Calculated properties

NiCa4O6 [#167], native nickel interstitial | DFT-HSE06 (remark: further charges may be stable) | (+2/+1) level relative to the valence band maximum: 1.12 eV | (+2/+1) level's depth below the conduction band minimum: 1.92 eV | (+1/0) level relative to the valence band maximum: 1.92 eV | donor ionization energy (+1/0): 1.12 eV
NiMgCaGe2 [#119] | DFT-r2SCAN | CIELAB lightness L*: 74 | redness (a*): -5 | CIE b*: -3 | CIELAB chroma C*: 6